{"compound": "Pb4CuS2O14H6", "space_group": "P-1", "method": "r2SCAN", "conduction-band effective mass [m0]": 37.00}